First-principles data

Formula  Space group  Case  Theory  Remark  Result  lab value
CdCl2-type NiI₂  #166  -  PBEsol  -  energy of formation -0.11 eV per atom  formation enthalpy -86 kJ/mol (298 K)
Ti₃Al(10-10) (P6₃/mmc)/Pb₂O₃(10-2) (P2₁/c) junction  -  -  r2SCAN+rVV10  this method failed a lab check: work of separation  work of separation 4.78 J/m²  -
2H-MoS₂  #194  F interstitial defect (Fᵢ)  r2SCAN+rVV10 with HSE06 band edges  further charges may be stable  transition level above valence band (+1/-1) 0.17 eV; transition level below conduction band (+1/-1) 1.31 eV  -
RhLa₂As₂  #194  -  r2SCAN+rVV10  -  field gradient Vzz (La) -3.36 ×10²¹ V/m²; field gradient's asymmetry (La) 0.00; quadrupole coupling size (La) 16.7 MHz; highest NQR line (La) 3.58 MHz; field gradient Vzz (Rh) 6.20 ×10²¹ V/m²; field gradient's asymmetry (Rh) 0.00  -
BiAl₂P  #122  -  r2SCAN+rVV10  -  density 4.81 g/cm³; energy above competing phases 66 meV/atom; cohesive energy 3.69 eV/atom  -
NbLaSr₂O₆  #14  -  r2SCAN  -  field gradient Vzz (Sr) -5.48 ×10²¹ V/m²; field gradient's asymmetry (Sr) 0.37; quadrupole coupling size (Sr) 40.4 MHz; highest NQR line (Sr) 6.66 MHz; field gradient Vzz (La) 5.44 ×10²¹ V/m²; field gradient's asymmetry (La) 0.63  -
Ag₅BaSe₄  #71  -  r2SCAN+rVV10  -  bulk modulus 54 GPa  -
Ni₆Ca₃Sb₄As₂  #71  -  r2SCAN  -  states at the Fermi level per eV per atom of its element (Ca 3d) 0.28; states at the Fermi level per eV per atom of its element (Ni 3d) 0.62; states at the Fermi level per eV per atom of its element (Sb 5s) 0.042; states at the Fermi level per eV per atom of its element (Sb 5p) 0.34; states at the Fermi level per eV per atom of its element (As 4s) 0.030; states at the Fermi level per eV per atom of its element (As 4p) 0.29  -